DFT results

With r2SCAN+rVV10, we obtain for monolayer HfSe2 supported on Ni(100) a work per unit area to rigidly separate the interface of 1.316 J/m², an interfacial separation d_int of 2.116 Å, a work function Φ of the contact of 5.039 eV and a vacuum level with the sheet relative to that without it of -0.195 eV.
With r2SCAN+rVV10, we obtain for monolayer SnO supported on PtTe a work per unit area to rigidly separate the interface of 0.288 J/m², an interfacial separation d_int of 3.477 Å, a work function Φ of the contact of 4.778 eV and a vacuum level with the sheet relative to that without it of -0.245 eV.
Calculations on monolayer α-In2Se3 (tetrahedral In down) supported on Cd(0001) with r2SCAN+rVV10 yield a work per unit area to rigidly separate the interface of 0.360 J/m², an interfacial separation d_int of 3.33 Å, a work function Φ of the contact of 3.90 eV and a vacuum level with the sheet relative to that without it of 1.52 eV.
Calculations on monolayer HfS2 supported on Pt(111) with r2SCAN+rVV10 (remark: the sheet didn't stay whole) yield a work per unit area to rigidly separate the interface of 1.62 J/m², an interfacial separation d_int of 2.26 Å, a work function Φ of the contact of 5.85 eV and a vacuum level with the sheet relative to that without it of -0.385 eV.
Calculations on monolayer SnSe2 supported on graphite with r2SCAN+rVV10 yield a work per unit area to rigidly separate the interface of 0.285 J/m², an interfacial separation d_int of 3.48 Å, a work function Φ of the contact of 4.47 eV and a vacuum level with the sheet relative to that without it of 0.782 eV.
With r2SCAN+rVV10, we obtain for monolayer MoSi2N4 supported on NiAl(110) a work per unit area to rigidly separate the interface of 0.327 J/m², an interfacial separation d_int of 3.606 Å, a work function Φ of the contact of 4.900 eV and a vacuum level with the sheet relative to that without it of -0.389 eV.
Calculations on monolayer MoSe2 supported on TiS2 with r2SCAN+rVV10 yield a work per unit area to rigidly separate the interface of 0.299 J/m², an interfacial separation d_int of 3.316 Å, a work function Φ of the contact of 5.943 eV and a vacuum level with the sheet relative to that without it of -0.400 eV.
With r2SCAN+rVV10, we obtain for monolayer MoTe2 supported on Al(111) a work per unit area to rigidly separate the interface of 0.424 J/m², an interfacial separation d_int of 3.264 Å and a work function Φ of the contact of 4.036 eV.
Calculations on monolayer GeSe supported on Co(10-10) with r2SCAN+rVV10 (remark: the sheet didn't stay whole) yield a work per unit area to rigidly separate the interface of 3.066 J/m², a work function Φ of the contact of 4.827 eV and a vacuum level with the sheet relative to that without it of -0.214 eV.
With r2SCAN+rVV10, we obtain for monolayer Sb2Te3 supported on NbS2 a work per unit area to rigidly separate the interface of 0.348 J/m², an interfacial separation d_int of 3.21 Å, a work function Φ of the contact of 6.29 eV and a vacuum level with the sheet relative to that without it of -1.26 eV.
With r2SCAN+rVV10, we obtain for monolayer BiOI on Pd(110) a work per unit area to rigidly separate the interface of 1.072 J/m², an interfacial separation d_int of 1.825 Å, a work function Φ of the contact of 4.871 eV and a vacuum level with the sheet relative to that without it of -0.307 eV.
With r2SCAN+rVV10, we obtain for monolayer WSe2 on Ga(010) a work per unit area to rigidly separate the interface of 0.418 J/m², an interfacial separation d_int of 3.00 Å and a work function Φ of the contact of 4.72 eV.